- tetragonal HfSiO₄ in No. 141, F–vacancy complex (F_O–V_Hf): r²SCAN (remark: the host may rearrange around F_O–v_Hf(+1)) metastable trap level Et − Ev (1+/0) 0.47 eV
- baddeleyite (ZrO₂), Sc–Sc complex (Sc_Zr–Sc_Zr): r²SCAN metastable trap level Et − Ev (0/1-) 0.66 eV, metastable trap level Et − Ev (1-/2-) 0.31 eV